crystal  symmetry  functional  remark  result
divanadium phosphide  P-62m  DFT (r2SCAN)  -  reflection dip wavelength λ_dip 500 nm; reflectivity at the dip 56 %
R-3m Pt3Te4(0001) on I41/amd YVO4(100)  -  r2SCAN+rVV10  this method failed a lab check: work of separation  work of separation 0.34 J m-2